Simulation summary

Task: estimate the DFT (PBEsol) result for a (100) slab of orthorhombic In₄AlPSb₄ (space group Imm2, #44) (film 4.4 angstroms in thickness).
Answer: surface ionization energy 5.0 eV